PBEsol+D3(BJ) predicts that dicopper tin trisulfide in Cc, monoclinic has a conventional cell volume (Z = 4) of 456.3 Å³.